Formula  Symmetry  System  Theory  Remark  Result
C$_{24}$H$_{20}$AsI  I-4, #82  -  r2SCAN+rVV10  -  computed band gap 2.44 eV
C11b Cr2Al  I4/mmm  Ag substituting for Cr, 1 in 18  r2SCAN+rVV10  -  DOS within ~0.4 eV of E$_F$ 0.670 states/eV per atom
TiSnS$_3$  Pnma, #62  electron transport  r2SCAN + spin-orbit coupling  The undoped crystal's own electrons and holes change the coefficient by 10 μV/K or more up to 10¹⁹ per cm³ at 600 K and up to 10²⁰ at 900 K, and the second set's often at heavier doping and lower temperature too. Those values, of which some even have their sign reversed, hang on the gap, and on giving electrons and holes the same relaxation time. r2SCAN usually makes a gap too narrow. HSE06 gives these bands a gap of 0.82 eV  Seebeck coefficient at 600 K and a carrier concentration of 1e+18 cm⁻³ 34 μV K⁻¹; Seebeck coefficient at 600 K and a carrier concentration of 1e+19 cm⁻³ -313 μV K⁻¹; Seebeck coefficient at 600 K and a carrier concentration of 1e+20 cm⁻³ -298 μV K⁻¹; Seebeck coefficient at 600 K and a carrier concentration of 1e+21 cm⁻³ -130 μV K⁻¹
ordered Nb$_{0.5}$Ta$_{0.5}$Al$_3$  C2/m, #12  -  DFT (PBEsol)  -  B$_0$ 136 GPa
TlFeTe2  P21/c  -  r2SCAN+rVV10  -  shear modulus μ 7 GPa; elastic modulus (E) 18 GPa
Er2MgGe2  P4/mbm  holes  r2SCAN + spin-orbit coupling  The undoped crystal's own electrons and holes change the coefficient by 10 μV/K or more up to 10²¹ per cm³ at 300 K, up to 10²¹ at 600 K and up to 10²¹ at 900 K, and the second set's often at heavier doping and lower temperature too. Those values hang on the overlap, and on giving electrons and holes the same relaxation time. r2SCAN can close a real gap. In the DFT code and without spin-orbit coupling, HSE06 gives these bands no gap  peak τ-scaled power factor σS²/τ at 300 K 0.068 ×10¹⁰ W/(m K² s); peak τ-scaled power factor σS²/τ at 600 K 0.25 ×10¹⁰ W/(m K² s); peak τ-scaled power factor σS²/τ at 900 K 0.58 ×10¹⁰ W/(m K² s)
CuMg6MnO8  P4/mmm  -  r2SCAN+U  -  total magnetic moment per atom 0.34 μ_B/atom
Hf$_2$ZrNiPt$_2$Al$_3$  Amm2, #38  -  DFT (r2SCAN)  -  d$_{NN}$(Ni–Al) 2.45 Å; d$_{NN}$(Pt–Al) 2.71 Å; d$_{NN}$(Hf–Pt) 2.78 Å; d$_{NN}$(Zr–Pt) 2.81 Å
TiFe$_4$Cu  F-43m, #216  -  DFT (r2SCAN)  -  Ti local moment -1.11 μ_B; Fe local moment 2.60 μ_B; Cu local moment 0.06 μ_B
Au$_2$InSn  P-3m1, #164  superlattice period 2 + 2  DFT (r2SCAN)  -  density ρ 11.57 g/cm3; mean nearest-neighbor separation 2.826 Å; a-axis length 4.298 Å; unit cell dimension c 11.26 Å; average bond length from Sn to its 6 closest atoms 2.857 Å; average bond length from In to its 6 closest atoms 2.848 Å
Sc3Ni8Ga4  Fm-3m  -  DFT (r2SCAN)  -  Sc 3d projected DOS at the Fermi level (states/eV per Sc atom) 0.68; Ni 3d projected DOS at the Fermi level (states/eV per Ni atom) 0.74; Ga 4s projected DOS at the Fermi level (states/eV per Ga atom) 0.038; Ga 4p projected DOS at the Fermi level (states/eV per Ga atom) 0.54
CePrH$_2$Cl$_4$  P-6m2, #187  -  hybrid DFT (HSE06)  4f levels left out  computed smallest direct gap 4.34 eV
CaAcAsH2  Cmcm  -  DFT (r2SCAN)  -  EFG tensor eigenvalue V$_{zz}$ for Ca 1.97 ×10²¹ V/m²; asymmetry parameter of the electric field gradient at Ca 0.15; magnitude of e²qQ/h at the Ca site 1.95 MHz; highest ν$_{NQR}$(Ca) 0.416 MHz; EFG tensor eigenvalue V$_{zz}$ for Ac -15.3 ×10²¹ V/m²; asymmetry parameter of the electric field gradient at Ac 0.08
Ca$_2$Pt$_7$Si$_{12}$  P-3, #147  -  DFT (r2SCAN)  -  reflectance at a wavelength of 450 nm 48 %; reflectance at a wavelength of 550 nm 51 %; reflectance at a wavelength of 633 nm 49 %; reflectance at a wavelength of 650 nm 49 %
amorphous Al$_{50}$N$_{50}$  -  Ti$_{i}$, site-to-site average  hybrid DFT (HSE06)  this method missed its lab check in oxides; a learned potential made the glass  E$_t$ − E$_V$, vertical transition +3 → +2 2.25 eV; vertical trap depth below the conduction band edge for q = +3 → +2 1.27 eV; E$_t$ − E$_V$, vertical transition +2 → +3 0.42 eV; vertical trap depth below the conduction band edge for q = +2 → +3 3.10 eV; E$_t$ − E$_V$, vertical transition +1 → +2 1.25 eV; vertical trap depth below the conduction band edge for q = +1 → +2 2.27 eV
Ag2O3  Fdd2  Ag vacancy  r2SCAN with HSE06 band edges  -  zero-phonon line energy E$_{ZPL}$ for capture of an electron by the defect with charge +2 1.57 eV; d$_{FC}$ (electron capture, initial charge state +2) 0.71 eV; mean phonon energy of the q → q − 1 electron-capture transition with q = +2 23 meV; Huang–Rhys factor S (lower bound, electron capture, q = +2) 30.5; classical barrier for electron capture by multiphonon emission at a center of charge +2 0.25 eV; peak emission energy E$_{em}$ for electron capture at charge +2 (if radiative) 0.85 eV
SrMn(PO$_4$)$_2$  P-3, #147  -  r2SCAN+U  -  B$_0$ 65 GPa
Fm-3m BaF2(110) on Cmce LaOS(201)  -  -  r2SCAN+rVV10  -  work of separation (WoS) 0.701 J m-2; shortest nearest-neighbour distance across the interface 2.39 Å; interfacial dipole shift -1.56 eV
ordered Ga$_{0.5}$Al$_{0.5}$Se$_{0.5}$S$_{0.5}$  P3m1, #156  -  r2SCAN+rVV10  -  energy above hull (E$_{hull}$) 67 meV atom⁻¹; cohesive energy (E$_{coh}$) 3.97 eV per atom; density ρ 3.71 g/cm3
I4$_1$md NbP(101)/R-3m CuCrO$_2$(11-20)  -  -  r2SCAN+rVV10  this method failed a lab check: work of separation  work of separation (WoS) 1.74 J m-2
H as an interstitial at the interface of SiO2 on Si0.75Ge0.25(001)  -  1.66×10¹⁴ per cm²  hybrid DFT (HSE06)  another sort of site lies lower; an idealized interface; this method failed its lab check  energy to transfer the dopant from the Si$_{0.75}$Ge$_{0.25}$ interior to the interface -0.49 eV; ΔV$_{dopant}$ (electron energy, SiO$_2$ − Si$_{0.75}$Ge$_{0.25}$) 0.00 eV
Sr$_3$CuIrO$_6$  C2/c, #15  -  DFT (r2SCAN)  -  electron effective mass m$_n$* (density of states) 11 m_e; effective density of states in the conduction band at 300 K 9.8e+20 per cm³; spacing of the two lowest conduction bands in the spin channel of the CBM 0.31 eV; valence-band hole effective mass 4.2 m_e; hole density-of-states effective mass 5.4 m_e; effective density of states for holes at T = 300 K 3.2e+20 per cm³
NiFePa$_2$O$_8$  I-4, #82  -  r2SCAN+U  -  effective density of states for holes at T = 300 K 1.5e+19 per cm³; splitting between the top valence band and the next same-spin band 0.41 eV; energy spacing ΔE between the α- and β-spin valence-band tops 0.24 eV
Zr2N2Se  P63/mmc  Se vacancy, in the growth that favours it most  r2SCAN with HSE06 band edges  further charges may be stable  defect formation energy ΔH$_D$,q (q = +2, E$_F$ = E$_V$) -0.49 eV; defect formation energy ΔH$_D$,q (q = +1, E$_F$ = E$_V$) 0.58 eV
NbWMoCr  F-43m  -  DFT (r2SCAN)  -  dip position in the reflection spectrum 580 nm; reflectance R(λ$_{dip}$) 55 %
Y$_3$CuTe$_2$  C2/m, #12  -  r2SCAN+rVV10  -  ratio of absorption cross-section to particle volume for a small sphere suspended in water at wavelengths of 400 to 700 nm 16 μm²/μm³; ratio of absorption cross-section to particle volume for a small sphere suspended in water at wavelengths of 700 to 1350 nm 14 μm²/μm³
Ag$_4$Si  P-42$_1$c, #114  -  DFT (r2SCAN)  -  intraband plasma frequency 1.46 eV; √⟨v_F²⟩ 4.25 ×10⁵ m/s; bulk resistivity × electron mean free path 107 ×10⁻¹⁶ Ω m²; minimum unscreened plasma frequency 1.44 eV; ω$_p$,max 1.46 eV; figure of merit ρλ along the optimal transport axis 105 ×10⁻¹⁶ Ω m²
V$_4$CrMn  P4/mmm, #123  -  r2SCAN+rVV10  -  DOS within ~0.2 eV of E$_F$ 0.825 states/eV per atom
In3GaO6  R-3  -  DFT (r2SCAN)  -  m$_h$* (ab plane) 3.6 m_e; hole effective mass along the c axis 2.6 m_e
(1 0 2) TiRhSi surface  Pnma, #62  -  DFT (r2SCAN)  -  WF 4.03 eV
monolayer MgAl$_2$Se$_4$ stacked on monolayer GeS  -  -  r2SCAN+rVV10  -  binding energy per unit area 14.19 meV/Å^2; interlayer distance d 3.499 Å; dipole-induced potential step at the interface -0.128 eV
IrPdSn$_4$  P4/mmm, #123  -  DFT (r2SCAN)  -  interband ε$_2$ at 0.5 eV 50; interband ε$_2$ at 0.75 eV 27; interband ε$_2$ at 1 eV 21; interband ε$_2$ at 1.25 eV 22; interband ε$_2$ at 1.5 eV 21; interband ε$_2$ at 2 eV 22